{"formula": "SnAlF₅", "sg": "#71", "xc": "r2SCAN+rVV10", "unit cell volume [Å³]": 205.8, "number of formula units Z": 2}
{"formula": "TiRu3Al2", "sg": "P-3m1", "xc": "r2SCAN", "conventional cell volume [Å³]": 81.78, "number of formula units Z": 1, "volume per atom [Å³]": 13.63}
{"formula": "Pb4O3Br2", "sg": "Pbam", "xc": "HSE06+D3", "volume of the conventional unit cell (Z = 4) [Å³]": 854.6}
{"formula": "Rb₆Cs₂TeSe₃", "sg": "#42", "xc": "HSE06", "unit cell volume (48 atoms) [Å³]": 2283}
{"formula": "fluorite-type CrO2", "sg": "Fm-3m", "xc": "PBEsol", "unit cell volume [Å³]": 100.8, "number of atoms in the cell": 12}
{"formula": "NOF₃", "sg": "#160", "xc": "r2SCAN+rVV10", "unit cell volume (hexagonal axes, Z = 3) [Å³]": 200.7}
{"formula": "TiZrTe₃", "sg": "#163", "xc": "r2SCAN+rVV10", "conventional cell volume (Z = 4) [Å³]": 531.4}
{"formula": "PbHgS₂", "sg": "#115", "xc": "r2SCAN", "volume of the conventional unit cell [Å³]": 122.4, "number of formula units Z": 1}
{"formula": "Sn₃Cu₂La", "sg": "#191", "xc": "HSE06", "unit-cell volume [Å³]": 137.3, "number of formula units Z": 1}
{"formula": "In₃PBi₂", "sg": "#123", "xc": "MS-PBEl", "volume of the conventional unit cell (6 atoms) [Å³]": 155.4}
{"formula": "Bi₂O₃", "sg": "#164", "xc": "HSE06", "unit cell volume [Å³]": 76.04, "number of formula units Z": 1}
{"formula": "Nb2Pd", "sg": "I4/mcm", "xc": "SevenNet-l3i5 (machine-learned potential)", "unit cell volume [Å³]": 215.2, "number of atoms in the cell": 12}
{"formula": "VAlMgO₄", "sg": "#74", "xc": "r2SCAN", "unit cell volume [Å³]": 281.4, "number of formula units Z": 4}
{"formula": "PtFe₃", "sg": "#123", "xc": "PBEsol", "volume of the conventional unit cell (Z = 1) [Å³]": 49.47}
{"formula": "Mo₂WN₃", "sg": "#164", "xc": "PBE", "cell volume V [Å³]": 121.0, "number of formula units Z": 2, "volume per atom [Å³]": 10.08}
{"formula": "Ni₂B", "sg": "#140", "xc": "PBEsol", "unit cell volume [Å³]": 101.9, "number of atoms in the cell": 12}
{"formula": "MgCaPH", "sg": "#129", "xc": "HSE06", "unit cell volume [Å³]": 139.8, "number of atoms in the cell": 8}
{"formula": "Al₄Y₂InN₇", "sg": "#160", "xc": "PET-MAD-S 1.6 (machine-learned potential)", "cell volume (hexagonal axes, Z = 3) [Å³]": 554.6}
{"formula": "CuKTe", "sg": "#187", "xc": "r2SCAN", "unit cell volume (Z = 1) [Å³]": 86.44}
{"formula": "W₂NCl₈", "sg": "#2", "xc": "r2SCAN+U+rVV10", "unit cell volume [Å³]": 268.3, "number of atoms in the cell": 11}
{"formula": "Nb₃Ta₅", "sg": "#123", "xc": "r2SCAN", "volume of the unit cell [Å³]": 144.2, "number of formula units Z": 1}
{"formula": "PbZnAsSb", "sg": "#9", "xc": "PBEsol", "unit cell volume (16 atoms) [Å³]": 467.0, "volume per atom [Å³]": 29.19}
{"formula": "WZn₂CaAs₄", "sg": "#121", "xc": "r2SCAN", "volume of the conventional unit cell (16 atoms) [Å³]": 405.8}
{"formula": "PrSmCl3", "sg": "C2/m", "xc": "r2SCAN+rVV10", "conventional cell volume (Z = 4) [Å³]": 563.4, "volume per atom [Å³]": 28.17}
{"formula": "BiCa₂SbSe₄F₂", "sg": "#74", "xc": "SevenNet-l3i5+D3(BJ) (machine-learned potential)", "unit-cell volume (Z = 4) [Å³]": 911.6}
{"formula": "BiBaN₃", "sg": "#221", "xc": "HSE12", "cell volume V [Å³]": 81.31, "number of atoms in the cell": 5}
{"formula": "BrCl₃", "sg": "#148", "xc": "r2SCAN+rVV10", "conventional cell volume (hexagonal axes) [Å³]": 687.1, "number of atoms in the cell": 24}
{"formula": "KTeO₃", "sg": "#225", "xc": "r2SCAN", "unit cell volume (Z = 8) [Å³]": 542.8}
{"formula": "CrN₂", "sg": "#194", "xc": "PBEsol", "unit cell volume [Å³]": 45.94, "number of atoms in the cell": 6}
{"formula": "Si₈Sb₆As₈Te₉", "sg": "#149", "xc": "r2SCAN+D4", "unit-cell volume (Z = 1) [Å³]": 896.8, "volume per atom [Å³]": 28.93}
{"formula": "AgMg₂BaSi", "sg": "#107", "xc": "WC", "cell volume (Z = 2) [Å³]": 246.3}
{"formula": "In₂Ba₃O₆", "sg": "#139", "xc": "SevenNet-l3i5 (machine-learned potential)", "volume of the conventional unit cell (Z = 2) [Å³]": 398.6, "volume per atom [Å³]": 18.12}